Calculated properties

Rb5PdAuO2 (space group P4/mmm)
functional: r2SCAN+rVV10
colour CIELAB (L*): 37
colour CIELAB (a*): 11
colour CIELAB (b*): -3
colour CIELAB (C*): 12

AgMg2F5 (space group Cmcm), at a temperature of 300 K
functional: r2SCAN meta-GGA
lattice thermal conductivity within one 100 nm grain (a): 3.7 W/(m K)
lattice thermal conductivity within one 100 nm grain (b): 2.0 W/(m K)
lattice thermal conductivity within one 100 nm grain (c): 2.6 W/(m K)

zircon-type HfSiO4, pair made of a nitrogen atom occupying an oxygen lattice site and a nitrogen atom occupying an oxygen lattice site
functional: r2SCAN meta-GGA
transition level above valence band (+2/+1): 1.22 eV
transition level above valence band (+1/0): 1.71 eV
transition level above valence band (0/-2): 2.52 eV

Mg5STe4 (space group I-4m2)
functional: r2SCAN meta-GGA
lowest optical phonon at the zone centre (negative if imaginary): 42.45 cm⁻¹
mean electronic relative permittivity: 4.826
long-wavelength refractive index (mean over directions): 2.197
birefringence (extraordinary less ordinary index): 0.013

Ba2SrTeO6 (space group C2/m), at a temperature of 300 K
functional: r2SCAN meta-GGA
frequency below which heat is carried in 100 nm grains (50%): 112 cm-1
frequency below which heat is carried in 100 nm grains (90%): 415 cm-1

ZrNb2Rh5 (space group Pbam)
functional: r2SCAN meta-GGA
colour CIELAB (L*): 80
colour CIELAB (a*): 2
colour CIELAB (b*): -2
colour CIELAB (C*): 3

NbRh3 (space group Pm-3m)
functional: r2SCAN meta-GGA
rms displacement along one axis at 0 K (Nb): 0.034 Å
rms displacement along one axis at 0 K (Rh): 0.032 Å

Sr5Pa3O12 (space group P-62m)
functional: r2SCAN meta-GGA
formation energy: -3.54 eV per atom

CoAlOsO6 (space group P-31c)
functional: HSE06 hybrid DFT
theoretical least direct gap: 0.35 eV

Ta2NbAl9 (space group Fmmm)
functional: DFT (PBEsol)
lowest optical phonon at the zone centre (negative if imaginary): 107.3 cm⁻¹

Ca3N2 (space group P-3m1), +2.4% biaxial strain parallel to (10-10), zero out-of-plane strain
functional: r2SCAN+D3(BJ)-ATM
energy relative to the unstrained cell: 9.214 meV/atom
mean in-plane stress, positive in tension: 3.470 GPa

In2Sn2S3 (space group C2/c), (221)-oriented surface, half a layer of In4Sn4S2 termination above S
functional: r2SCAN+rVV10
surface energy: 0.38 J/m²